Simulation summary

With constrained RPA (on r2SCAN's bands without spin), we obtain for CCTO (CCTO) (bands: r2scan) a repulsion U in the frontier d bands by constrained RPA of 2.2 eV, a ratio U/W of the frontier d bands by constrained RPA of 2.63 and a ratio of the cost of moving an electron between two ions to its orbitals' spread by hopping of 3.43.